Simulation summary

r2SCAN+rVV10 shifted to the HSE06 gap run on Ruddlesden–Popper Cs2SnI4 finished: long-wavelength index of refraction = 2.38, electronic contribution to the dielectric constant = 5.65, n at 589 nm = 2.41, long-wavelength Δn = 0.463, birefringence (λ = 589 nm) = 0.335, direct absorption onset at α = 1 μm⁻¹ = 1.17 eV
r2SCAN+rVV10 shifted to the HSE06 gap run on C15H9I2N (P-1) finished: long-wavelength index of refraction = 1.96, electronic contribution to the dielectric constant = 3.83, n at 589 nm = 2.04, long-wavelength Δn = 0.403, birefringence (λ = 589 nm) = 0.480, V-number = 15
r2SCAN+rVV10 shifted to the HSE06 gap run on C12H14Cl2O5S (P-1) finished: long-wavelength index of refraction = 1.75, electronic contribution to the dielectric constant = 3.07, n at 589 nm = 1.81, long-wavelength Δn = 0.194, birefringence (λ = 589 nm) = 0.232, V-number = 15
r2SCAN shifted to the HSE06 gap run on U2TaS6 (P21/c) finished: long-wavelength index of refraction = 4.12, electronic contribution to the dielectric constant = 17.0, n at 589 nm = 3.05, long-wavelength Δn = 1.499, birefringence (λ = 589 nm) = 0.099, direct absorption onset at α = 1 μm⁻¹ = 0.74 eV